DFT results

| formula | symmetry | theory | remark | result |
|---|---|---|---|---|
| MgZr2SnO6 | R3 | r²SCAN+rVV10 | - | total spin moment 0.00 μB/formula unit |
| orthorhombic Hf-Co-Al-In compound Hf3Co6Al2In | Immm, orthorhombic | mBEEF | another spin order may be lower | total magnetic moment 3.01 μB/formula unit |
| monoclinic InSb7(PO4)8 | Cm, monoclinic | rev-vdW-DF2 | - | total spin moment 0.00 μB/formula unit |
| pyrite-type platinum diphosphide | Pa-3, cubic | r²SCAN+rVV10 | - | total spin moment 0.00 μB/formula unit |
| LuY2O4I | Cmc21 | DFT-HSE06 | - | total magnetic moment 0.00 μB/formula unit |
| tetragonal nickel niobium germanide NiNbGe2 | P4/nmm, tetragonal | DFT-PBEsol | - | net moment 0.30 μB/formula unit |
| triclinic manganese niobium oxide Mn3NbO8 | P1, triclinic | DFT-HSE06 | the magnetic order is undecided | net magnetic moment 2.00 μB/formula unit |
| MgWN2 | P21/m | DFT-HSE06 | - | total magnetic moment per formula unit 0.00 μB |
| monoclinic NbCr2Se5S | Cm, monoclinic | DFT-HSE06 | another spin order may be lower | total magnetic moment per formula unit 5.50 μB |
| trigonal Ti2Au2BN | P-3m1, trigonal | DFT-r2SCAN | - | total magnetic moment per formula unit 0.00 μB |
| tetragonal Y-Zr-Rh compound Y2Zr2Rh | I4/mmm, tetragonal | DFT-r2SCAN | the magnetic order is undecided | total moment μ_tot 1.40 μB per formula unit |
| trigonal europium tin fluoride Eu2SnF6 | P-3m1, trigonal | r²SCAN+rVV10 | the magnetic order is undecided | total spin moment 13.94 μB/formula unit |